crystal  symmetry  theory  result
monoclinic Ni2Ru  #12  r2SCAN  unit-cell volume (12 atoms) 139.3 Å³
triclinic Ni2O2·H2O  #2  r2SCAN+U+rVV10  unit-cell volume (Z = 2) 113.5 Å³